Computed values

formula  symmetry  system  functional  remark  result
cubic yttrium oxide fluoride  F-43m  hole carriers  r2SCAN with spin–orbit coupling  -  thermopower at 300 K for a doping level of 1e+18 cm⁻³ 874 μV K⁻¹; thermopower at 300 K for a doping level of 1e+19 cm⁻³ 676 μV K⁻¹; thermopower at 300 K for a doping level of 1e+20 cm⁻³ 478 μV K⁻¹; thermopower at 300 K for a doping level of 1e+21 cm⁻³ 286 μV K⁻¹
Pr4O4Se3  Amm2  -  r2SCAN meta-GGA  signs depend on the cell's orientation  r51 (electronic contribution) 2.99 pm/V; r13 (electronic contribution) 1.32 pm/V; r33 (electronic contribution) 0.39 pm/V; r23 (electronic contribution) 0.00 pm/V; r42 (electronic contribution) 0.00 pm/V